Task: estimate the DFT-r2SCAN result for LaMnGe2 [I-4m2].
Answer: unit cell volume 681.3 Å³ and number of formula units Z 8

Task: estimate the r2SCAN+rVV10 result for Ba₂CaP₂ [Ibam].
Answer: unit cell volume (20 atoms) 662.6 Å³